Computed values

hybrid DFT (HSE06) run on SrCsAs (space group P4/nmm, tetragonal) finished: calculated band gap = 1.64 eV